First-principles data

| formula | space group | method | result |
|---|---|---|---|
| BaZrV2O8 | P-3m1 | r2SCAN | hole eff. mass (ab plane) 1.5 m₀ |
| Ca2Sb2O7 | Imma | r2SCAN | m*h,∥c 1.6 m₀; hole effective mass along b 1.9 m₀; effective hole mass parallel to a 9.5 m₀ |
| Ra2Mn(OH)6 | P21/c | r2SCAN+U | hole effective mass along b 9.5 m₀; hole effective mass mh* at 8° from the (001) normal 38 m₀; hole effective mass at 8° from the a axis 47 m₀ |
| Lu2Ge2O7 | P41212 | r2SCAN | hole eff. mass (ab plane) 15 m₀; m*h,∥c 5.6 m₀ |
| RbTlTcBr6 | C2/c | r2SCAN+rVV10 | effective hole mass along a direction tilted 22° from the normal to the b–c plane 7.2 m₀; hole effective mass along b 15 m₀; effective mass of holes at an angle of 9° to [10−1] 17 m₀ |
| FeCr2V3(PO4)6 | P1 | r2SCAN+U | effective mass of holes at an angle of 15° to [01−1] 10 m₀; effective mass of holes at an angle of 15° to [1−10] 21 m₀ |
| Ba2AgOsO6 | I4/m | r2SCAN | hole eff. mass (ab plane) 9.7 m₀; m*h,∥c 14 m₀ |
| C10H9N3OS | P-1 | r2SCAN+rVV10 | hole effective mass at 6° from the a axis 3.4 m₀; effective mass of holes at an angle of 8° to [111] 22 m₀ |